[DFT (r2SCAN)] tetragonal Ca-Zn-Ga-Al compound Ca2Zn3GaAl4 (P-4m2, #115): interband imaginary permittivity ε″ at 3 eV = 23, interband imaginary permittivity ε″ at 5 eV = 5.1
[DFT (r2SCAN)] Rh2PdPt3 (P4/mmm): interband imaginary permittivity ε″ at 3 eV = 12, interband imaginary permittivity ε″ at 5 eV = 4.3